Calculated properties

compound & symmetry & functional & result \\
\hline
Sr5SSe4 & I4/mmm & HSE06 & cell volume V 603.3 Å³; number of atoms in the cell 20 \\
Nb8Mn & I4/mmm & r2SCAN+rVV10 & volume of the unit cell (18 atoms) 306.3 Å³; volume per atom 17.02 Å³ \\